With r2SCAN+U, we obtain for barium chromium oxide (Ba4CrO5) (Cmcm) a calculated E_g (direct) of 1.66 eV.
With HSE, we obtain for cadmium hafnium fluoride (Cd2HfF8) (I-42m) a calculated E_g (direct) of 7.28 eV.
With HSE, we obtain for lithium magnesium iodide (Li2MgI4) (I-4) a calculated E_g (direct) of 4.92 eV.
With HSE, we obtain for Ba3Tb2O5Cl2 (I4/mmm) (remark: 4f levels left out) a calculated E_g (direct) of 4.94 eV.
Calculations on thallium thorium fluoride (TlThF5) (P-1) with HSE yield a calculated E_g (direct) of 5.81 eV.
Calculations on zinc-blende AlP (F-43m) with HSE06+D3 yield a calculated E_g (direct) of 4.45 eV, a mass density of 2.42 g/cm³ and an E_hull (compound itself excluded from the hull) of -483 meV/atom. Measurements on it find a smallest direct gap of 3.62 eV (zincblende, 300 K, excitonic gap, photoluminescence) and a density of 2.4 g/cm³ (cubic, 300 K).
With r2SCAN+rVV10, we obtain for NaSi2B12O5 (C2/m) a calculated E_g (direct) of 2.99 eV.
With HSE, we obtain for LaScOSe2 (P21/m) a calculated E_g (direct) of 2.29 eV.
Calculations on barium lead fluoride (BaPbF4) (P4/mmm) with r²SCAN yield a calculated E_g (direct) of 5.36 eV.
Calculations on Ra2BiI (R-3m) with HSE yield a calculated E_g (direct) of 1.44 eV.
Calculations on Li7CuF9 (C2) with r²SCAN yield a calculated E_g (direct) of 1.37 eV.
With GGA-PBE, we obtain for sodium gadolinium chloride (Na3GdCl6) (R-3) a calculated E_g (direct) of 2.99 eV.
With HSEsol, we obtain for cesium gallium hydride (Cs2GaH3) (Cmcm) a calculated E_g (direct) of 1.51 eV, a mass density of 3.73 g/cm³ and an E_hull (compound itself excluded from the hull) of 28 meV/atom.
Calculations on CaBi2Sb2O9 (Fmm2) with HSE yield a calculated E_g (direct) of 2.86 eV.
With HSE, we obtain for Rb2Mg3GeP4 (C222) a calculated E_g (direct) of 2.02 eV.
Calculations on BeF2 (beryllium fluoride) (I-43m) with HSE yield a calculated E_g (direct) of 10.35 eV.